{"formula": "ZnMnO2", "sg": "Pmn2_1, No. 31", "xc": "r²SCAN", "formation energy per atom [eV per atom]": -1.75}
{"formula": "Ca2CoNbO6", "sg": "P2_1/c, No. 14", "xc": "r2SCAN+U", "splitting of the top two valence bands [eV]": 0.00}